Computed values

At the r2SCAN+rVV10 level, NbBi (Pmma) shows an interband ε2 (3 eV) of 19 and an interband ε2 (5 eV) of 11.

At the r²SCAN level, the Mn-Ni-Cu-Al compound MnNiCuAl (F-43m) shows an interband ε2 (3 eV) of 10 and an interband ε2 (5 eV) of 7.5.

According to r2SCAN+rVV10, La<sub>7</sub>BiBr<sub>12</sub> (lanthanum bismuth bromide) (R-3m) has an interband ε2 (3 eV) of 4.0 and an interband ε2 (5 eV) of 2.3.

At the r²SCAN level, the Ta-Nb-Ga compound Ta<sub>6</sub>NbGa (Pm-3) shows an interband ε2 (3 eV) of 16 and an interband ε2 (5 eV) of 11.

At the r²SCAN level, HfMn (Pm-3m) shows an interband ε2 (3 eV) of 12 and an interband ε2 (5 eV) of 11.

According to r²SCAN, HfAu4Zn2 (R-3m) has an interband ε2 (0.5 eV) of 87, an interband ε2 (0.75 eV) of 78, an interband ε2 (1 eV) of 46, an interband ε2 (1.25 eV) of 32, an interband ε2 (1.5 eV) of 20 and an interband ε2 (2 eV) of 17.

At the r²SCAN level, La<sub>4</sub>N<sub>3</sub>F (Cmmm) shows an interband ε2 (3 eV) of 2.2 and an interband ε2 (5 eV) of 5.0.

According to r²SCAN, the Ca-Ag-In compound CaAg<sub>4</sub>In (F-43m) has an interband ε2 (3 eV) of 6.5 and an interband ε2 (5 eV) of 2.3.

According to r²SCAN, MgHf3Mn2 (P4/mmm) has an interband ε2 (0.5 eV) of 50, an interband ε2 (0.75 eV) of 46, an interband ε2 (1 eV) of 29, an interband ε2 (1.25 eV) of 28, an interband ε2 (1.5 eV) of 23 and an interband ε2 (2 eV) of 29.

At the r²SCAN level, the Sr-Zn-Al compound SrZnAl<sub>2</sub> (Cmcm) shows an interband ε2 (0.5 eV) of 31, an interband ε2 (0.75 eV) of 27, an interband ε2 (1 eV) of 25, an interband ε2 (1.25 eV) of 24, an interband ε2 (1.5 eV) of 24 and an interband ε2 (2 eV) of 25.

At the r2SCAN+rVV10 level, La<sub>4</sub>As<sub>2</sub>N<sub>2</sub>Se (C2/m) shows an interband ε2 (3 eV) of 6.8 and an interband ε2 (5 eV) of 7.8.

At the r²SCAN level, Zr2Pd9Te (P4/mmm) shows an interband ε2 (0.5 eV) of 30, an interband ε2 (0.75 eV) of 23, an interband ε2 (1 eV) of 22, an interband ε2 (1.25 eV) of 23, an interband ε2 (1.5 eV) of 21 and an interband ε2 (2 eV) of 31.